DFT results

Within HSE12s, monoclinic V₁₀CrMo (C2/m) (remark: doubtful: it relaxed to a cell whose proportions differ from the given one's by over 8%) is found to have a cell volume V (24 atoms) of 312.7 Å³.